DFT results

| Compound | Space group | Theory | Reflectivity for light of wavelength 450 nm [%] | Reflectivity for light of wavelength 550 nm [%] | Reflectivity for light of wavelength 633 nm [%] | Reflectivity for light of wavelength 650 nm [%] |
|---|---|---|---|---|---|---|
| Hf2Ga3 | Fdd2 | DFT (r2SCAN) | 49 | 52 | 53 | 53 |
| Ta15W | Pm-3m | DFT (r2SCAN) | 42 | 37 | 49 | 54 |
| CaCu3Ge | Cmcm | DFT (r2SCAN) | 58 | 63 | 67 | 68 |
| Pd₂La₂GeAs | P6̄m2 | DFT (r2SCAN) | 37 | 35 | 44 | 45 |
| Co₂TaB₂ | P2₁/m | DFT (r2SCAN) | 51 | 55 | 57 | 57 |
| Pd₂La₂Te | P4/mbm | r2SCAN+rVV10 | 42 | 44 | 50 | 50 |
| BeEu₃O₅ | Pnma | DFT (r2SCAN) | 14 | 14 | 14 | 13 |
| BaSrNi4Si2 | P-6m2 | DFT (r2SCAN) | 47 | 46 | 49 | 51 |
| ordered Hf₀.₅Zr₀.₅N | P6₃/mmc | DFT (r2SCAN) | 58 | 66 | 67 | 66 |
| AuAg₃La₂ | Pmm2 | DFT (r2SCAN) | 50 | 57 | 65 | 68 |
| ordered Cr₂Ga₀.₅Al₀.₅ | P4/mmm | DFT (r2SCAN) | 52 | 52 | 49 | 49 |
| Pd₂EuP₂ | I4/mmm | DFT (r2SCAN) | 38 | 45 | 44 | 43 |
| Zr₆C₄As | Cmcm | DFT (r2SCAN) | 43 | 43 | 44 | 45 |
| Mg6RhSb2 | P-62m | DFT (r2SCAN) | 40 | 47 | 50 | 50 |
| Cu₂Te₃ | C2/m | r2SCAN+rVV10 | 55 | 62 | 65 | 66 |
| Ga₅MgSc₄ | P4/mmm | DFT (r2SCAN) | 58 | 58 | 61 | 61 |